tetragonal NaZnGe [P4/nmm] by DFT (r2SCAN) -> shear modulus (Hill average) 20.64 GPa, Young's modulus (Hill average) 52.45 GPa, elastic constant C11 62.85 GPa, elastic constant C12 19.36 GPa, elastic constant C13 31.37 GPa, elastic constant C33 53.32 GPa
tetragonal RbN2 [I4/mmm] by MACE-MPA-0 (machine-learned potential) -> shear modulus (Hill average) 7.19 GPa, Young's modulus (Hill average) 19.13 GPa, elastic constant C11 28.89 GPa, elastic constant C12 15.07 GPa, elastic constant C13 3.41 GPa, elastic constant C33 72.91 GPa
α-CuGaO2 by PET-OMAD-S (machine-learned potential) -> shear modulus (Hill average) 55.56 GPa, Young's modulus (Hill average) 149.6 GPa, elastic constant C11 234.8 GPa, elastic constant C12 87.75 GPa, elastic constant C13 102.2 GPa, elastic constant C33 487.4 GPa
tetragonal AgGaTe2 [I-42d] by DFT-PBEsol -> shear modulus (Hill average) 18.12 GPa, Young's modulus (Hill average) 48.41 GPa, elastic constant C11 65.70 GPa, elastic constant C12 41.67 GPa, elastic constant C13 41.48 GPa, elastic constant C33 61.97 GPa